MgNb3Fe8 (space group P3m1)
functional: r2SCAN
ΔEf: 0.01 eV/atom

indium aluminum phosphide (InAl2P3) (space group Cc, No. 9), phosphorus-on-indium antisite defect (P_In)
functional: r²SCAN with HSE06 band edges
remark: further charges may be stable
unpaired electron number in the q = +2 state: 0.00
unpaired electron number in the q = +1 state: 1
unpaired electron number in the q = 0 state: 0.00